Calculated properties

BaNiSi2 (R3m) | PBEsol | frequency of the lowest Γ-point optical mode (negative values denote imaginary frequencies): 103.7 1/cm | phonon-limited basal-plane resistivity at 300 K: 29.63 μΩ cm | phonon-limited resistivity along the c axis at 300 K: 86.42 μΩ cm | electron-phonon interaction constant lambda: 0.419 | 300 K electron mean free path: 6.044 nm
RbCdSbBr3Cl3 (P1), +1.6% uniaxial strain along [100] | r²SCAN | frequency of the lowest Γ-point optical mode (negative values denote imaginary frequencies): 23.95 1/cm | mean electronic dielectric constant ε_∞: 3.239 | directionally averaged long-wavelength refractive index: 1.800